[r2SCAN+rVV10] hexagonal Si₃N₄(101̄0) deposited on WC(101̄1) (remark: this method missed its lab check): zero-frequency relative permittivity of the film in the normal direction = 7.76
[r2SCAN+rVV10] R-3c LaAlO3(01-12) on Im-3m Ta(100) (remark: this method missed its lab check): zero-frequency relative permittivity of the film in the normal direction = 26.2